DFT results

1. Fm-3m Ag(100) on Pa-3 RuS2(100): r2SCAN+rVV10 shortest interatomic distance across the interface 2.55 Å, interface dipole potential -0.322 eV
2. Mo2TcGe(201) surface [P42/mmc]: GGA-PBEsol E_surf 2.54 J/m^2
3. Hf contact to Ge(111): r2SCAN with HSE06 band edges Φ_Bn 0.602 eV, Φ_Bp 0.0503 eV [experimental value: Hf on Ge: Schottky barrier for electrons = 0.64 eV (300 K, n-type, highest reported value)]
4. Au4InSnBi2 [Imma]: r2SCAN meta-GGA unscreened Drude plasma energy 7.39 eV, smallest principal value of unscreened ħω_p 7.18 eV, lowest plasmon excitation energy 9.79 eV, Q_LSP (−ε′/ε″) at 633 nm 1.3, solar-weighted absorptance of an optically thick sample 16 %, T_vis of a 10 nm film 16 %
5. δ-SrSiO3: r2SCAN meta-GGA r2SCAN Boltzmann-transport lattice thermal conductivity κ_l along the best-conducting direction at 300 K 3.14 W m⁻¹ K⁻¹
6. Mg3N2 [Ia-3], vanadium dopant on a Mg site, at the chemical potential limit most favorable to the defect: r2SCAN with HSE06 band edges (remark: further charges may be stable) formation energy E_f of the defect with charge +3 for a Fermi level at the top of the valence band -4.34 eV, formation energy E_f of the defect with charge +2 for a Fermi level at the top of the valence band -2.92 eV, formation energy E_f of the defect with charge +1 for a Fermi level at the top of the valence band -0.99 eV
7. Ca2AlSi [Amm2]: r2SCAN meta-GGA density of electronic states g(E) within roughly 0.2 eV on either side of the Fermi level 0.301 states/eV per atom, ⟨v_F⟩ 4.465 10⁵ m/s
8. RbVO2(SeO4)·3H2O(100) surface [P21], O (out of OSe) termination above H (out of OH), O (out of OH), O, Se (out of OSe) and H, from the bulk band edges: r2SCAN meta-GGA conduction band minimum below the vacuum level 4.57 eV
9. X2 phase Y2SiO5, biaxially strained by +1.5% in the (010) plane, cell otherwise fixed: GGA-PBEsol m_e* 0.54 m_0
10. BiSb3O8 [C2]: GGA-PBEsol relative permittivity ε_r (electronic contribution, averaged over directions) 5.563, n_avg (long-wavelength limit, mean over directions) 2.359
11. LaSeF [P63/mmc]: r2SCAN meta-GGA effective mass of conduction electrons within the a–b plane 0.53 m_0, electron m* (∥ c) 0.40 m_0
12. GeSb2Te4 [R3m]: r2SCAN+rVV10 energy offset between the first and second valence bands 0.51 eV